1. TaAs [I4_1md, No. 109]: B3LYP cell volume V (Z = 4) 142.9 Å³
2. ZrFe2Zn20 [Fd-3m, No. 227]: r2SCAN-L cell volume V (184 atoms) 2645 Å³
3. Cd2Ga2O5 [R3m]: r2SCAN meta-GGA cell volume V (hexagonal axes, Z = 3) 338.0 Å³
4. YbSn3 [Pm-3m, No. 221]: DFT (PBEsol) cell volume V (4 atoms) 99.20 Å³
5. Fe2S3N [Cc, No. 9]: r2SCAN meta-GGA cell volume V 284.4 Å³, number of atoms in the cell 24
6. La7Rh3 [P6_3mc, No. 186]: DFT (PBEsol) cell volume V (20 atoms) 556.2 Å³
7. CaPo [P6_3/mmc, No. 194]: r2SCAN meta-GGA cell volume V 141.2 Å³, number of atoms in the cell 4
8. Sn2C8(P2O7) [R-3, No. 148]: r2SCAN+rVV10 cell volume V (hexagonal axes, Z = 3) 865.8 Å³, volume per atom 15.19 Å³
9. ordered MoGe0.25Sn0.75 [P-6m2, No. 187]: r2SCAN+rVV10 cell volume V 143.1 Å³, number of atoms in the cell 8
10. ZrMn3CoCu [R3m]: DFT (PBEsol) cell volume V (hexagonal axes, Z = 3) 222.9 Å³, volume per atom 12.38 Å³
11. Ag2SiO3 [P2_12_12_1, No. 19]: r2SCAN meta-GGA cell volume V 322.3 Å³, number of atoms in the cell 24
12. Sr2AuZn3 [Imm2, No. 44]: r2SCAN meta-GGA cell volume V (Z = 2) 301.0 Å³
13. ZnTi2(PO4)3 [R-3c]: r2SCAN+U cell volume V (hexagonal axes) 1315 Å³, number of atoms in the cell 108
14. Ba2TaN3 [C2/c, No. 15]: r2SCAN+rVV10 cell volume V 956.6 Å³, number of atoms in the cell 48, volume per atom 19.93 Å³
15. MgGa2SeSTe2 [P1, No. 1]: DFT-LDA cell volume V 187.0 Å³, number of atoms in the cell 7
16. Zn2GaBiO6 [R3, No. 146]: AM05 cell volume V (hexagonal axes, 30 atoms) 333.7 Å³